When CaPdN [No. 131] (constrained to the CaNiN lattice) is calculated with r²SCAN (remark: doubtful: two programs disagree under PBEsol), the bare c-axis plasma frequency ω_p,c is 1.040 eV and the c-axis resistivity–mean free path product is 309.2 10⁻¹⁶ Ω m².